DFT results

Formula  Symmetry  Case  Method  Remark  Result
monoclinic hafnium oxide  P21/c, No. 14  Ba_Hf-Lu_Hf complex  HSE06  the host may rearrange around Ba_Hf–Lu_Hf(0)  total magnetic moment in charge state 0 1 μ_B
CuAu-I ordered As2GaIn  -  point defect Zn_Ga, ordered alloy  HSE06  -  total magnetic moment in charge state -1 0 μ_B
tetragonal rutile tin dioxide  -  N_O-V_O complex  HSE06  -  total magnetic moment in charge state +2 1 μ_B; total magnetic moment in charge state +1 0 μ_B
diamond cubic Si  Fd-3m  Ge on Si's site next to Sb on Si's site  HSE06  -  total magnetic moment in charge state +1 0 μ_B
alpha-quartz silica  P3221, No. 154  Hf_Si-S_O complex  HSE06  -  total magnetic moment in charge state +1 1 μ_B; total magnetic moment in charge state 0 0 μ_B
molybdenite (molybdenum disulfide)  P63/mmc, No. 194  point defect V_S  HSE06  -  total magnetic moment in charge state 0 0 μ_B; total magnetic moment in charge state -1 1 μ_B; total magnetic moment in charge state -2 2 μ_B
wurtzite GaN  P63mc  As on N's site next to Zn on Ga's site  HSE06  As_N–Zn_Ga can rearrange into a lower defect  total magnetic moment in charge state 0 1 μ_B; total magnetic moment in charge state -1 0 μ_B
corundum (alumina)  -  Ge_Al-N_O complex  HSE06  -  total magnetic moment in charge state +2 0 μ_B; total magnetic moment in charge state +1 1 μ_B; total magnetic moment in charge state 0 0 μ_B; total magnetic moment in charge state -2 0 μ_B
Cu2O  Pn-3m  Na on Cu's site next to interstitial H  HSE06  -  total magnetic moment in charge state +1 0 μ_B; total magnetic moment in charge state 0 1 μ_B
2H-WS2  P63/mmc  C on S's site  HSE06  -  total magnetic moment in charge state 0 0 μ_B; total magnetic moment in charge state -1 1 μ_B; total magnetic moment in charge state -2 0 μ_B
HZO  Pc, No. 7  W_Hf-H_i complex, ordered alloy  HSE06  some electrons of W_Hf–H_i(-5) may be the host's own; W_Hf–H_i(-5) may not be converged; the host may rearrange around W_Hf–H_i(-5)  total magnetic moment in charge state -5 0 μ_B
4H-SiC  P63mc  Al on Si's site next to a vacancy of C  HSE06  another spin is within 0.1 eV  total magnetic moment in charge state -1 0 μ_B
alpha-calcium fluoride  -  Y_Ca-V_Ca complex  HSE06  -  total magnetic moment in charge state 0 1 μ_B; total magnetic moment in charge state -1 0 μ_B
zincite (zinc oxide)  -  Al_Zn-H_i complex  HSE06  -  total magnetic moment in charge state +2 0 μ_B
IGZO  P2/m, No. 10  point defect F_i, ordered alloy  HSE06  F_i can rearrange into a lower defect  total magnetic moment in charge state +2 3 μ_B; total magnetic moment in charge state 0 1 μ_B; total magnetic moment in charge state -1 0 μ_B
anatase titanium dioxide  I41/amd, No. 141  Y_Ti-Y_Ti complex  HSE06  -  total magnetic moment in charge state 0 0 μ_B; total magnetic moment in charge state -1 1 μ_B; total magnetic moment in charge state -2 0 μ_B